DFT results

| crystal | space group | case | theory | remark | calculated bandgap [eV] |
|---|---|---|---|---|---|
| Ag1 As2 Ga3 Se2 | P-4m2 | biaxially strained by -1.2% in the (110) plane | r2SCAN | - | 0.4 |
| Zn0.244Pb0.756Se | Fm-3m | random substitutional alloy | HSE06 | The cell didn't keep the structure that is given, since its atoms moved up to 1.0 Å from their sites, so its values are those of a distorted form | 1.4 |